With r²SCAN, we obtain for monoclinic HfMo₂O₈ [C2/c] a field gradient Vzz (Hf) of 10.1 ×10²¹ V/m², a field gradient's asymmetry (Hf) of 0.35, a quadrupole coupling size (Hf) of 819 MHz, a highest NQR line (Hf) of 173 MHz, a field gradient Vzz (Mo) of -15.3 ×10²¹ V/m² and a field gradient's asymmetry (Mo) of 0.68. With r²SCAN, we obtain for HoNiGa₄ [Cmcm] a field gradient Vzz (Ni) of -1.72 ×10²¹ V/m², a field gradient's asymmetry (Ni) of 0.35, a quadrupole coupling size (Ni) of 6.73 MHz and a highest NQR line (Ni) of 3.43 MHz. Calculations on C₁₀H₂I₂O₂S₂ [P2₁/c] with r2SCAN+rVV10 yield a field gradient Vzz (H) of 2.73 ×10²¹ V/m², a field gradient's asymmetry (H) of 0.05, a quadrupole coupling size (H) of 0.189 MHz, a highest NQR line (H) of 0.144 MHz, a field gradient Vzz (O) of -17.6 ×10²¹ V/m² and a field gradient's asymmetry (O) of 0.19. With r2SCAN+rVV10, we obtain for Ag₂AtF·H₂O [P2₁] a field gradient Vzz (O) of -9.47 ×10²¹ V/m², a field gradient's asymmetry (O) of 0.98, a quadrupole coupling size (O) of 5.86 MHz, a highest NQR line (O) of 1.56 MHz, a field gradient Vzz (At) of -59.5 ×10²¹ V/m² and a field gradient's asymmetry (At) of 0.73. Calculations on Bi₂ScRhO₆ [P2₁/c] with r²SCAN yield a field gradient Vzz (Bi) of -12.5 ×10²¹ V/m², a field gradient's asymmetry (Bi) of 0.58, a quadrupole coupling size (Bi) of 127 MHz, a highest NQR line (Bi) of 20.6 MHz, a field gradient Vzz (Sc) of 0.97 ×10²¹ V/m² and a field gradient's asymmetry (Sc) of 0.93. Calculations on La₄BiPSe₂ [P2/m] with r2SCAN+rVV10 yield a field gradient Vzz (Bi) of 3.25 ×10²¹ V/m², a field gradient's asymmetry (Bi) of 0.74, a quadrupole coupling size (Bi) of 33.1 MHz, a highest NQR line (Bi) of 5.27 MHz, a field gradient Vzz (P) of 0.44 ×10²¹ V/m² and a field gradient's asymmetry (P) of 0.24. Calculations on BaScV₂O₈ [P3̄m1] with r²SCAN yield a field gradient Vzz (Ba) of -15.7 ×10²¹ V/m², a field gradient's asymmetry (Ba) of 0.00, a quadrupole coupling size (Ba) of 89.8 MHz, a highest NQR line (Ba) of 44.9 MHz, a field gradient Vzz (Sc) of -2.78 ×10²¹ V/m² and a field gradient's asymmetry (Sc) of 0.00. Calculations on Rb₂UBrCl₆ [P1] with r2SCAN+U yield a field gradient Vzz (Br) of -2.96 ×10²¹ V/m², a field gradient's asymmetry (Br) of 0.58, a quadrupole coupling size (Br) of 22.1 MHz and a highest NQR line (Br) of 11.7 MHz. Calculations on FeNi4Pt4 [I4/mmm] with r²SCAN yield a field gradient Vzz (Fe) of 3.28 ×10²¹ V/m², a field gradient's asymmetry (Fe) of 0.00, a field gradient Vzz (Ni) of 2.10 ×10²¹ V/m², a field gradient's asymmetry (Ni) of 0.85, a quadrupole coupling size (Ni) of 8.24 MHz and a highest NQR line (Ni) of 4.59 MHz. With r²SCAN, we obtain for Fe₂Zn [P3̄m1] a field gradient Vzz (Fe) of -1.42 ×10²¹ V/m², a field gradient's asymmetry (Fe) of 0.00, a field gradient Vzz (Zn) of 2.98 ×10²¹ V/m², a field gradient's asymmetry (Zn) of 0.00, a quadrupole coupling size (Zn) of 8.78 MHz and a highest NQR line (Zn) of 2.63 MHz. With r2SCAN+U+rVV10, we obtain for dittmarite-type NH₄CoPO₄·H₂O a field gradient Vzz (N) of 0.99 ×10²¹ V/m², a field gradient's asymmetry (N) of 0.87, a quadrupole coupling size (N) of 0.489 MHz, a highest NQR line (N) of 0.473 MHz, a field gradient Vzz (Co) of 10.1 ×10²¹ V/m² and a field gradient's asymmetry (Co) of 0.38. Calculations on YZrCu [C2/m] with r²SCAN yield a field gradient Vzz (Cu) of -5.01 ×10²¹ V/m², a field gradient's asymmetry (Cu) of 0.64, a quadrupole coupling size (Cu) of 26.7 MHz and a highest NQR line (Cu) of 14.2 MHz. With r²SCAN, we obtain for Sc₄InSnN [Cmcm] a field gradient Vzz (In) of -2.13 ×10²¹ V/m², a field gradient's asymmetry (In) of 0.01, a quadrupole coupling size (In) of 39.8 MHz, a highest NQR line (In) of 6.64 MHz, a field gradient Vzz (Sn) of -4.00 ×10²¹ V/m² and a field gradient's asymmetry (Sn) of 0.02. With r²SCAN, we obtain for LaCo₂SbAs [P4/nmm] a field gradient Vzz (La) of -2.49 ×10²¹ V/m², a field gradient's asymmetry (La) of 0.78, a quadrupole coupling size (La) of 12.4 MHz, a highest NQR line (La) of 2.48 MHz, a field gradient Vzz (Sb) of 2.25 ×10²¹ V/m² and a field gradient's asymmetry (Sb) of 0.38. With r²SCAN, we obtain for PtIn₄ [P4/mmm] a field gradient Vzz (In) of 16.2 ×10²¹ V/m², a field gradient's asymmetry (In) of 0.12, a quadrupole coupling size (In) of 303 MHz and a highest NQR line (In) of 50.4 MHz. With r²SCAN, we obtain for Ca2MgNi2 [Immm] a field gradient Vzz (Ca) of 2.04 ×10²¹ V/m², a field gradient's asymmetry (Ca) of 0.92, a quadrupole coupling size (Ca) of 2.01 MHz, a highest NQR line (Ca) of 0.392 MHz, a field gradient Vzz (Mg) of 1.97 ×10²¹ V/m² and a field gradient's asymmetry (Mg) of 0.54. Calculations on LaFeIn₂ [Cmcm] with r²SCAN yield a field gradient Vzz (In) of 10.2 ×10²¹ V/m², a field gradient's asymmetry (In) of 0.14, a quadrupole coupling size (In) of 190 MHz and a highest NQR line (In) of 31.7 MHz. Calculations on LaPd₂Zn₁₀ [Fmmm] with r²SCAN yield a field gradient Vzz (La) of -9.47 ×10²¹ V/m², a field gradient's asymmetry (La) of 0.84, a quadrupole coupling size (La) of 47.2 MHz, a highest NQR line (La) of 9.34 MHz, a field gradient Vzz (Pd) of -6.78 ×10²¹ V/m² and a field gradient's asymmetry (Pd) of 0.30. With r²SCAN, we obtain for Y2MgCu2 [P4/mbm] a field gradient Vzz (Cu) of 4.16 ×10²¹ V/m², a field gradient's asymmetry (Cu) of 0.45, a quadrupole coupling size (Cu) of 22.1 MHz and a highest NQR line (Cu) of 11.4 MHz. With r2SCAN+U, we obtain for CaV₂O₅ [Pmmn] a field gradient Vzz (Ca) of -2.93 ×10²¹ V/m², a field gradient's asymmetry (Ca) of 0.18, a quadrupole coupling size (Ca) of 2.89 MHz, a highest NQR line (Ca) of 0.618 MHz, a field gradient Vzz (V) of 8.92 ×10²¹ V/m² and a field gradient's asymmetry (V) of 0.37. With r²SCAN, we obtain for Ce₂TcNi₃Si₄ [P4̄m2] a field gradient Vzz (Tc) of 2.41 ×10²¹ V/m², a field gradient's asymmetry (Tc) of 0.00, a quadrupole coupling size (Tc) of 7.51 MHz and a highest NQR line (Tc) of 1.25 MHz. Calculations on ScZrTi [Cmcm] with r²SCAN yield a field gradient Vzz (Sc) of 2.87 ×10²¹ V/m², a field gradient's asymmetry (Sc) of 0.64, a quadrupole coupling size (Sc) of 15.3 MHz, a highest NQR line (Sc) of 3.13 MHz, a field gradient Vzz (Zr) of 2.17 ×10²¹ V/m² and a field gradient's asymmetry (Zr) of 0.94. With r²SCAN, we obtain for BaTiIr [P4/nmm] a field gradient Vzz (Ba) of 1.63 ×10²¹ V/m², a field gradient's asymmetry (Ba) of 0.00, a quadrupole coupling size (Ba) of 9.32 MHz, a highest NQR line (Ba) of 4.66 MHz, a field gradient Vzz (Ti) of 2.48 ×10²¹ V/m² and a field gradient's asymmetry (Ti) of 0.00. With r2SCAN+rVV10, we obtain for C26H20N2O8 [P-1] a field gradient Vzz (N) of -7.85 ×10²¹ V/m², a field gradient's asymmetry (N) of 0.24, a quadrupole coupling size (N) of 3.88 MHz and a highest NQR line (N) of 3.15 MHz.